Simulation summary

BiWO4F (P21/c) by r2SCAN+rVV10 → net moment 0.00 μB per atom
monoclinic Ge1 Hg1 Se1 (P2_1/m) by HSE06 → calculated band gap 0.00 eV
2D heterostructure SnS2/GeS by HSE06 with r2SCAN's spin-orbit shift → calculated lower sheet's gap 2.38 eV, calculated upper sheet's gap 2.46 eV
CaAu4In5 (C2/m) by r²SCAN → unscreened plasma energy of free electrons 5.36 eV, least unscreened plasma energy over polarisations 4.88 eV, lowest plasmon 10.75 eV, plasmonic quality −ε1/ε2 at 633 nm 0.85, sunlight absorbed by an opaque piece 24 %, daylight through a 10 nm film 19 %
rhombohedral Al1 B1 P2 (R3m) by PBEsol → lowest optical phonon at the zone centre (negative if imaginary) 129.5 cm⁻¹, mean lattice thermal conductivity at 300 K 61.63 W/(m K), lattice thermal conductivity across the c axis at 300 K 62.57 W/(m K), lattice thermal conductivity along the c axis at 300 K 59.74 W/(m K), mean lattice thermal conductivity at 300 K with a single isotope of each element 62.49 W/(m K)
tetragonal Hg3 S2 Te1 (I-4m2) by HSE06 → calculated band gap 0.00 eV
hexagonal Al1 Ga1 La1 (P6_3/mmc), Pb replacing Ga, 1 in 8 by HSEsol → density of states within about 0.4 eV of the Fermi level 0.427 states/eV per atom
CsIO3 (Pmn21) by r²SCAN (remark: signs depend on the cell's orientation) → electrons' part of the Pockels coefficient (r33) -2.31 pm/V, electrons' part of the Pockels coefficient (r51) -2.09 pm/V, electrons' part of the Pockels coefficient (r13) -1.92 pm/V, electrons' part of the Pockels coefficient (r42) -0.02 pm/V, electrons' part of the Pockels coefficient (r23) -0.01 pm/V
β-lithium orthotantalate by HSE06 (remark: without LO-TO splitting) → top optical phonon 821 cm⁻¹
alpha-alumina, pair made of C replacing O and interstitial Cu by PBE0 (remark: a level of C_O–Cu_i may be missing) → transition level above valence band (+1/0) 3.96 eV, transition level above valence band (0/-1) 5.37 eV
orthorhombic Bi1 Ta1 Ti6 (Amm2) by r²SCAN → mean Bader charge (Ti) 0.50 e, mean Bader charge (Ta) -1.55 e, mean Bader charge (Bi) -1.47 e
cubic Ru1 S1 Se1 (P2_13), (111) surface plane, 3 Se termination above S, from the bulk band edges by r²SCAN → surface electron affinity 5.70 eV